Calculated properties

[r2SCAN+rVV10] K2TlAs in Pbcm: Tl 6s contribution to N(E_F) in states per eV per Tl atom = 0.038, Tl 6p contribution to N(E_F) in states per eV per Tl atom = 0.12, As 4s contribution to N(E_F) in states per eV per As atom = 0.002, As 4p contribution to N(E_F) in states per eV per As atom = 0.42
[r2SCAN] SrSi(AsO4)2 in C2/m: Si 3p electron count per atom (filled states) = 0.9, centre of gravity of the occupied Si 3p states with respect to the top of the valence band = -6.30 eV, As 4s electron count per atom (filled states) = 0.5, centre of gravity of the occupied As 4s states with respect to the top of the valence band = -9.05 eV, As 4p electron count per atom (filled states) = 1.2, centre of gravity of the occupied As 4p states with respect to the top of the valence band = -5.08 eV
[r2SCAN + SOC] aluminum chloride (AlCl₃) in C2/m, mobile electrons: thermopower at 300 K for a doping level of 1e+18 cm⁻³ = -564 μV/K, thermopower at 300 K for a doping level of 1e+19 cm⁻³ = -368 μV/K, thermopower at 300 K for a doping level of 1e+20 cm⁻³ = -185 μV/K, thermopower at 300 K for a doping level of 1e+21 cm⁻³ = -65 μV/K
[r2SCAN+U] BaV3(BO3)4 in P1: d ln M/d ln V = 0.13, bulk modulus B = 142 GPa
[BEEF-vdW] ZrHfN₂O in I4mm, uniaxial [110] strain of +1.5%, laterally clamped: elastic strain energy = 3.277 meV/atom, axial stress under uniaxial loading (tensile positive) = 4.132 GPa
[HSE06+D3(BJ)] TiSn2S6 in R-3: computed minimum direct band gap = 1.358 eV
[PET-OMAD-S (machine-learned potential)] Ga₃InP₂Sb₂ in C2: formation enthalpy = -0.20 eV per atom
[r2SCAN] Ca₁₃Al₁₄ intermetallic in C2/m: bulk modulus K = 43 GPa